DFT results

| compound | space group | method | calculated band-gap energy [eV] |
|---|---|---|---|
| MgMoF6 | #194 | TM | 0.00 |
| MgTiMo(PO4)3 | #161 | hybrid DFT (HSE06) | 1.40 |
| Ta3SeBr6Cl | #156 | hybrid DFT (HSE06) | 1.53 |
| SeI3 | C2/m | hybrid DFT (HSE06) | 1.66 |